Computed values

Crystal, Symmetry, Case, Theory, Result, experiment
RhPd3, Pmmn, -, PBEsol+DMFT, electronic specific-heat coefficient γ 32.072 mJ/(mol K²), -
Ti2NbSi2, P4/mbm, -, PBEsol+DMFT at 600 K with a fixed double counting, magnetic-ion share of the DMFT DOS at the gap edge where that share is smaller (0 if gapless or if a wide band sets the gap) 0.00 %; electronic heat capacity coefficient by DMFT 6.30 mJ/(mol K²), -
Ni8Zn, I4/mmm, -, PBEsol+DMFT, electronic specific-heat coefficient γ 113.31 mJ/(mol K²), -
VMoP2, Pmc21, -, PBEsol+DMFT, electronic specific-heat coefficient γ 7.312 mJ/(mol K²), -
Li5Ni4GaTi2O12, C2, -, "PBEsol, harmonic", "ratio of upper to lower edge frequency of the lowest phonon band gap (PBEsol, 1 if no gap) 1; ZPE (PBEsol) 64.9 meV/atom; phonon entropy at 298 K calculated with the PBEsol functional 413 J/(mol K); volumetric heat capacity at 298 K (PBEsol, harmonic approximation) 3.77 MJ/(m³·K)", -
Ta5Mo, P4/mmm, -, PBEsol+DMFT, electronic specific-heat coefficient γ 17.064 mJ/(mol K²), -
La6TaO12, R-3, -, DFT-r2SCAN, energy above hull (E_hull) 50 meV/atom; crystal binding energy relative to isolated atoms 6.98 eV per atom; electronic density of states at the Fermi level N(EF) 0.52 per eV per atom; Sommerfeld parameter γ from the bare DOS at EF 23.4 mJ/(mol K²); mass per unit volume 6.56 g/cm³; energy of formation including the spin-orbit interaction -3.527 eV per atom, -
LaYO3, Ibca, -, DFT-r2SCAN, vibrational entropy S_vib at T = 50 K 7.5 J/(mol K); vibrational entropy S_vib at T = 100 K 29.0 J/(mol K); vibrational entropy S_vib at T = 200 K 76.0 J/(mol K); vibrational entropy S_vib at T = 298 K 114.5 J/(mol K); vibrational entropy S_vib at T = 600 K 194.0 J/(mol K); vibrational entropy S_vib at T = 1000 K 256.0 J/(mol K), -
rocksalt CaO, -, -, DFT-r2SCAN, vibrational entropy S_vib at T = 50 K 0.8 J/(mol K); vibrational entropy S_vib at T = 100 K 6.6 J/(mol K); vibrational entropy S_vib at T = 200 K 24.2 J/(mol K); vibrational entropy S_vib at T = 298 K 39.6 J/(mol K); vibrational entropy S_vib at T = 600 K 71.2 J/(mol K); vibrational entropy S_vib at T = 1000 K 96.0 J/(mol K), "standard entropy 9.5 cal/(mol K) (298 K, heat capacity measurements)"
Ti3PdC2, P63/mmc, "element: Pd, at: M", "r2SCAN, harmonic", high-to-low edge ratio of the lowest-lying vibrational band gap at the r2SCAN level (1 if no gap opens) 1.3; r2SCAN ZPE 66.1 meV/atom; vibrational entropy S_vib at 298 K (r2SCAN) 118.2 J/(mol K); r2SCAN minimum phonon frequency at M (imaginary modes shown as negative) 87 cm⁻¹; average vibrational frequency of Pd (r2SCAN) 104 cm⁻¹; average force constant of the Pd atoms from the r2SCAN meta-GGA 74 N/m, -
HoGa3, R-3m, -, DFT-r2SCAN, energy above hull (E_hull) 12 meV/atom; electronic density of states at the Fermi level N(EF) 0.33 per eV per atom; Sommerfeld parameter γ from the bare DOS at EF 3.12 mJ/(mol K²); mass per unit volume 8.30 g/cm³, "HoGa3 (δ, β-PuAl3 type, P63/mmc): density 8.26 g/cm³ (X-ray diffraction)"
PtAg3, Pm-3m, -, DFT-r2SCAN, vibrational entropy S_vib at T = 50 K 23.6 J/(mol K); vibrational entropy S_vib at T = 100 K 68.0 J/(mol K); vibrational entropy S_vib at T = 200 K 128.8 J/(mol K); vibrational entropy S_vib at T = 298 K 166.8 J/(mol K); vibrational entropy S_vib at T = 600 K 235.6 J/(mol K); vibrational entropy S_vib at T = 1000 K 286.4 J/(mol K), -
WRh3, P63/mmc, -, PBEsol+DMFT, electronic specific-heat coefficient γ 7.944 mJ/(mol K²), -
Ti8Rh3Pd, P4/mmm, -, DFT-r2SCAN, energy above hull (E_hull) 2 meV/atom; crystal binding energy relative to isolated atoms 5.44 eV per atom; electronic density of states at the Fermi level N(EF) 0.48 per eV per atom; Sommerfeld parameter γ from the bare DOS at EF 13.7 mJ/(mol K²); mass per unit volume 7.18 g/cm³, -
Sc2Mn4Fe3C3, C2/c, -, DFT-r2SCAN, energy above hull (E_hull) 68 meV/atom; crystal binding energy relative to isolated atoms 5.01 eV per atom; electronic density of states at the Fermi level N(EF) 0.46 per eV per atom; Sommerfeld parameter γ from the bare DOS at EF 13.1 mJ/(mol K²); mass per unit volume 6.05 g/cm³, -
NaAg5Cl8, I-4, -, r2SCAN+rVV10, energy above hull (E_hull) 28 meV/atom; crystal binding energy relative to isolated atoms 2.80 eV per atom; electronic density of states at the Fermi level N(EF) 0.72 per eV per atom; Sommerfeld parameter γ from the bare DOS at EF 23.7 mJ/(mol K²); mass per unit volume 4.72 g/cm³, -
Ca2Cu2In, Immm, -, DFT-r2SCAN, energy above hull (E_hull) 22 meV/atom; crystal binding energy relative to isolated atoms 3.17 eV per atom; electronic density of states at the Fermi level N(EF) 0.37 per eV per atom; Sommerfeld parameter γ from the bare DOS at EF 4.35 mJ/(mol K²); mass per unit volume 4.80 g/cm³, -
LaAg2Al, P63/mmc, -, DFT-r2SCAN, energy above hull (E_hull) 73 meV/atom; crystal binding energy relative to isolated atoms 3.61 eV per atom; electronic density of states at the Fermi level N(EF) 1.01 per eV per atom; Sommerfeld parameter γ from the bare DOS at EF 9.56 mJ/(mol K²); mass per unit volume 6.88 g/cm³, -
Ba2PdSn6, P-3m1, -, DFT-r2SCAN, energy above hull (E_hull) 51 meV/atom; crystal binding energy relative to isolated atoms 3.64 eV per atom; electronic density of states at the Fermi level N(EF) 0.36 per eV per atom; Sommerfeld parameter γ from the bare DOS at EF 7.74 mJ/(mol K²); mass per unit volume 6.91 g/cm³; energy of formation including the spin-orbit interaction -0.555 eV per atom, -
Pd13Te3, Fd-3m, -, DFT-r2SCAN, energy above hull (E_hull) 9 meV/atom; crystal binding energy relative to isolated atoms 3.97 eV per atom; electronic density of states at the Fermi level N(EF) 0.54 per eV per atom; Sommerfeld parameter γ from the bare DOS at EF 20.3 mJ/(mol K²); mass per unit volume 11.22 g/cm³; energy of formation including the spin-orbit interaction -0.206 eV per atom, -
RhIn, P63/mmc, fixed PdIn cell, PBEsol+DMFT, electronic specific-heat coefficient γ 3.842 mJ/(mol K²), -
NbMn4Sn, F-43m, -, DFT-r2SCAN, energy above hull (E_hull) 111 meV/atom; crystal binding energy relative to isolated atoms 3.74 eV per atom; electronic density of states at the Fermi level N(EF) 0.74 per eV per atom; Sommerfeld parameter γ from the bare DOS at EF 10.44 mJ/(mol K²); mass per unit volume 8.16 g/cm³; energy of formation including the spin-orbit interaction 0.027 eV per atom, -
WMnRhIr, Pmmm, -, DFT-r2SCAN, energy above hull (E_hull) 138 meV/atom; crystal binding energy relative to isolated atoms 6.16 eV per atom; electronic density of states at the Fermi level N(EF) 0.85 per eV per atom; Sommerfeld parameter γ from the bare DOS at EF 7.96 mJ/(mol K²); mass per unit volume 15.8 g/cm³; energy of formation including the spin-orbit interaction -0.220 eV per atom, -
Ba2PdPt3Bi4, P-4m2, -, r2SCAN+rVV10, energy above hull (E_hull) 9 meV/atom; crystal binding energy relative to isolated atoms 4.44 eV per atom; electronic density of states at the Fermi level N(EF) 0.54 per eV per atom; Sommerfeld parameter γ from the bare DOS at EF 12.6 mJ/(mol K²); mass per unit volume 11.5 g/cm³; energy of formation including the spin-orbit interaction -0.618 eV per atom, -